Cd₃BeTe₄ (I4̄2m) / r²SCAN+rVV10, harmonic, at constant volume / harmonic vibrational heat capacity at 298 K calculated with r2SCAN 188.0 J/(mol K)